Simulation summary

formula & space group & theory & result \\
\hline
FeUCl6 & C2/m & r2SCAN+U+rVV10 & hole effective mass at 15° from [10−1] 9.6 mₑ; hole effective mass at 15° from [101] 42 mₑ \\
MgIn2Se4 (magnesium indium selenide) & R-3m & r2SCAN+rVV10 & hole effective mass in the ab plane 1.6 mₑ \\
BaTi2F11 & Ima2 & r2SCAN & effective mass of holes in the c direction 4.2 mₑ; hole effective mass along [100] 21 mₑ \\
TlSnF7 & P21/c & r2SCAN & hole effective mass at 12° from the c axis 41 mₑ; hole effective mass along the b axis 44 mₑ \\
C30H30N6O4 & P-1 & r2SCAN+rVV10 & effective mass of holes at 8° to the ac-plane normal 2.9 mₑ; mh* (8° from a) 4.2 mₑ \\
CaAg2ZnF8 & P-1 & r2SCAN & effective mass of holes at 15° to the ac-plane normal 4.5 mₑ; mh* (14° from a) 6.4 mₑ; hole effective mass at 17° from the c axis 21 mₑ \\
EuGdV2O8 & I-4m2 & r2SCAN & hole effective mass in the ab plane 12 mₑ; effective mass of holes in the c direction 20 mₑ \\
LiNO3·3H2O & Cmcm & r2SCAN+rVV10 & hole effective mass along the b axis 8.7 mₑ; effective mass of holes in the c direction 21 mₑ; hole effective mass along [100] 32 mₑ \\
KAuBrCl2 & C2/m & r2SCAN+rVV10 & hole eff. mass (14° from bc-plane normal) 1.9 mₑ; hole effective mass at 14° from the c axis 4.0 mₑ; hole effective mass along the b axis 4.6 mₑ \\
Sc2Se3 (scandium(III) selenide) & P-1 & r2SCAN & hole effective mass mh* at 2° from [010] 0.42 mₑ; hole eff. mass (9° from bc-plane normal) 0.43 mₑ; out-of-plane hole effective mass (⊥ ab) 1.4 mₑ \\
Ga8O5(BO4)(BO3)3 & Cm & r2SCAN & hole effective mass along the b axis 13 mₑ \\
Li2SrNpSe4 & P2/m & r2SCAN & hole effective mass along the b axis 0.74 mₑ; hole effective mass at 2° from [101] 1.5 mₑ; hole effective mass at 2° from [10−1] 26 mₑ \\
Li3MnNbO6 & C2 & r2SCAN+U & hole effective mass along the b axis 2.5 mₑ; hole eff. mass (19° from ab-plane normal) 2.8 mₑ; mh* (19° from a) 6.5 mₑ \\
Li2TlTmCl6 & R-3 & r2SCAN+rVV10 & hole effective mass in the ab plane 2.6 mₑ; effective mass of holes in the c direction 0.74 mₑ \\
K2CuCl3 (potassium trichlorocuprate(I)) & Pnma & r2SCAN+rVV10 & hole effective mass along the b axis 1.9 mₑ; effective mass of holes in the c direction 46 mₑ \\
C20H11NO2 & C2/c & r2SCAN+rVV10 & hole effective mass along the b axis 1.8 mₑ; hole effective mass at 2° from [101] 3.0 mₑ; hole effective mass at 6° from [10−1] 3.9 mₑ \\